Sr2CoCu [R3m, no. 160]
functional: PBEsol+DMFT
electronic specific-heat coefficient γ: 12.500 mJ/(mol K²)

MgHfTiZnAl4 [Pmm2, no. 25]
functional: r²SCAN, harmonic, at constant volume
harmonic heat capacity CV at 298 K (r2SCAN): 178.4 J/(mol K)